r2SCAN gives Hf2Ta4C3P3 (C2/c) a ρλ figure of merit along the worst transport axis of 26.4 ×10⁻¹⁶ Ω m². r2SCAN+rVV10 predicts that YZrSb2 (R-3m) has a ρλ figure of merit along the worst transport axis of 19.3 ×10⁻¹⁶ Ω m². r2SCAN gives Zr3Cu4Ge2 (P-62m) a ρλ figure of merit along the worst transport axis of 34.5 ×10⁻¹⁶ Ω m². r2SCAN predicts that PdIrO4 (P2/m) has a ρλ figure of merit along the worst transport axis of 258 ×10⁻¹⁶ Ω m². r2SCAN gives TiCr2Co9 (R3m) a ρλ figure of merit along the worst transport axis of 17.6 ×10⁻¹⁶ Ω m² and a current spin polarization of -1 %. r2SCAN+U+rVV10 gives NaMn3Br8 (C2/m) a ρλ figure of merit along the worst transport axis of 439 ×10⁻¹⁶ Ω m² and a current spin polarization of 100 %. r2SCAN gives NbCoPt6 (C2/m) a ρλ figure of merit along the worst transport axis of 17.3 ×10⁻¹⁶ Ω m² and a current spin polarization of 8 %. r2SCAN gives La2Fe2Ge2N (C2/m) a ρλ figure of merit along the worst transport axis of 54.3 ×10⁻¹⁶ Ω m². r2SCAN gives BaYMg2 (P4/mmm) a ρλ figure of merit along the worst transport axis of 27.8 ×10⁻¹⁶ Ω m² and a current spin polarization of -9 %. r2SCAN predicts that LaNiRhGa2 (P4/nmm) has a ρλ figure of merit along the worst transport axis of 24.6 ×10⁻¹⁶ Ω m². r2SCAN predicts that Nb3Se4 (C2/m) has a ρλ figure of merit along the worst transport axis of 242 ×10⁻¹⁶ Ω m². r2SCAN gives Y3Cu2Zn7 (R-3m) a ρλ figure of merit along the worst transport axis of 15.5 ×10⁻¹⁶ Ω m². r2SCAN gives LaPtGe (Imm2) a ρλ figure of merit along the worst transport axis of 37.0 ×10⁻¹⁶ Ω m². r2SCAN predicts that Ca3YNi8 (R3m) has a ρλ figure of merit along the worst transport axis of 13.7 ×10⁻¹⁶ Ω m² and a current spin polarization of 8 %. r2SCAN predicts that Ni5Zn (Cmmm) has a ρλ figure of merit along the worst transport axis of 9.30 ×10⁻¹⁶ Ω m² and a current spin polarization of 61 %. r2SCAN gives YbZnPb (P63mc) a ρλ figure of merit along the worst transport axis of 86.9 ×10⁻¹⁶ Ω m². r2SCAN gives Y2Pt5Cu2Zn (P4/mbm) a ρλ figure of merit along the worst transport axis of 25.2 ×10⁻¹⁶ Ω m². r2SCAN gives Ta4FeNi (I422) a ρλ figure of merit along the worst transport axis of 14.7 ×10⁻¹⁶ Ω m². r2SCAN gives CaAu3 (Pmmn) a ρλ figure of merit along the worst transport axis of 14.3 ×10⁻¹⁶ Ω m². r2SCAN gives Mn2AlSi (Pmmm) a ρλ figure of merit along the worst transport axis of 34.0 ×10⁻¹⁶ Ω m². r2SCAN predicts that LuPtP (P-6m2) has a ρλ figure of merit along the worst transport axis of 17.7 ×10⁻¹⁶ Ω m². r2SCAN predicts that Ca6AgIn3 (P21/m) has a ρλ figure of merit along the worst transport axis of 97.7 ×10⁻¹⁶ Ω m². r2SCAN gives Mg4IrPdSi2 (P-6m2) a ρλ figure of merit along the worst transport axis of 811 ×10⁻¹⁶ Ω m². r2SCAN predicts that ScTiGe4 (Amm2) has a ρλ figure of merit along the worst transport axis of 39.2 ×10⁻¹⁶ Ω m². r2SCAN gives Ru2Ir3 (P21/m) a ρλ figure of merit along the worst transport axis of 6.52 ×10⁻¹⁶ Ω m². r2SCAN gives MgNb4S8 (P63/mmc) a ρλ figure of merit along the worst transport axis of 273 ×10⁻¹⁶ Ω m² and a current spin polarization of 69 %. r2SCAN predicts that HoGa3 (R-3m) has a ρλ figure of merit along the worst transport axis of 22.6 ×10⁻¹⁶ Ω m². r2SCAN gives Ti5Si2P2 (Cmce) a ρλ figure of merit along the worst transport axis of 46.9 ×10⁻¹⁶ Ω m². r2SCAN gives CaInGa4 (P6/mmm) a ρλ figure of merit along the worst transport axis of 19.1 ×10⁻¹⁶ Ω m². r2SCAN+U gives Sr2CuRuO6 (I4/m) a ρλ figure of merit along the worst transport axis of 39.0 ×10⁻¹⁶ Ω m² and a current spin polarization of 100 %. r2SCAN gives Co2RuInN (P4/mmm) a ρλ figure of merit along the worst transport axis of 30.2 ×10⁻¹⁶ Ω m² and a current spin polarization of -12 %. r2SCAN gives Sr2Ni3ZnGe4 (P-4m2) a ρλ figure of merit along the worst transport axis of 22.8 ×10⁻¹⁶ Ω m².